Calculated properties

lithium niobate-type MgTiO3 (uniaxial [11-20] strain of -1%) was studied in DFT-PBEsol, where its lowest zone-center optical phonon frequency (negative if imaginary) equals 240.8 cm-1, its average electronic part of the relative permittivity equals 5.142 and its direction-averaged n(0) equals 2.268. Experiment gives unstrained MgTiO3 (geikielite (hexagonal), R-3) a refractive index of 2.19 (mean index).
Pt2Cu3 (I4/mmm, no. 139) was studied in HSEsol, where its lowest zone-center optical phonon frequency (negative if imaginary) equals 78.47 cm-1.
TlSbF4 (C2, no. 5) ((001) plane strained biaxially by -1%) was studied in hybrid DFT (HSE06), where its lowest zone-center optical phonon frequency (negative if imaginary) equals 39.71 cm-1.
Within vdW-DF-C09, CsPS2 (R-3m, no. 166) is found to have a lowest zone-center optical phonon frequency (negative if imaginary) of -90.63 cm-1.
CoPd5 (Amm2) was studied in PET-OMat-S (machine-learned potential), where its lowest zone-center optical phonon frequency (negative if imaginary) equals 66.33 cm-1.
CaMgAsO4F (C2/c) was studied in DFT-PBEsol, where its lowest zone-center optical phonon frequency (negative if imaginary) equals 44.00 cm-1, its average electronic part of the relative permittivity equals 3.019 and its direction-averaged n(0) equals 1.738. In experiments on it, the refractive index is 1.66 (tilasite, single crystal, at 589 nm, single listed index).
beta1-Cu3Al (Fm-3m) (+2% uniaxial strain along [001]) was studied in hybrid DFT (HSE06), where its lowest zone-center optical phonon frequency (negative if imaginary) equals 150.9 cm-1.
Within DFT (r2SCAN), Cu2TeS (Cmc21, no. 36) (lattice parameters set to Ag2TeS values) (remark: doubtful: a control may not isolate what it is meant to, or may not be quite as described) is found to have a lowest zone-center optical phonon frequency (negative if imaginary) of -77.89 cm-1.
HfZnCuAl (F-43m) was studied in MACE-MPA-0 (machine-learned potential), where its lowest zone-center optical phonon frequency (negative if imaginary) equals 133.1 cm-1.
Within PET-OMat-S (machine-learned potential), ScPdAg (I4mm, no. 107) is found to have a lowest zone-center optical phonon frequency (negative if imaginary) of 114.2 cm-1.
Within DFT-PBEsol, rock-salt BaTe (Fm-3m) (+1.5% biaxial strain in the (001) plane) is found to have a lowest zone-center optical phonon frequency (negative if imaginary) of 85.25 cm-1, a κl,avg (300 K) of 6.317 W/m-K, a 300 K lattice thermal conductivity (LTC) transverse to the c axis of 5.765 W/m-K, a lattice contribution to the c-axis thermal conductivity at 300 K of 7.420 W/m-K and an average lattice thermal conductivity of the isotopically pure crystal at 300 K of 6.472 W/m-K.
Within DFT-PBEsol, HfGe2 (P6222, no. 180) is found to have a lowest zone-center optical phonon frequency (negative if imaginary) of 82.29 cm-1.
NaBaAgSnS4 (I-4, no. 82) was studied in DFT (r2SCAN), where its lowest zone-center optical phonon frequency (negative if imaginary) equals 33.19 cm-1, its average electronic part of the relative permittivity equals 5.074, its direction-averaged n(0) equals 2.252 and its optical birefringence (extraordinary minus ordinary) equals -0.095.
K2Ag2SeTe (P-6m2, no. 187) was studied in N12, where its lowest zone-center optical phonon frequency (negative if imaginary) equals 29.29 cm-1.
NaLi3Te2 (P-4m2, no. 115) was studied in DFT-PBEsol, where its lowest zone-center optical phonon frequency (negative if imaginary) equals 68.06 cm-1, its average electronic part of the relative permittivity equals 4.847, its direction-averaged n(0) equals 2.202 and its optical birefringence (extraordinary minus ordinary) equals -0.003.
Cs3As (Fm-3m, no. 225) was studied in DFT-PBEsol, where its lowest zone-center optical phonon frequency (negative if imaginary) equals 46.16 cm-1.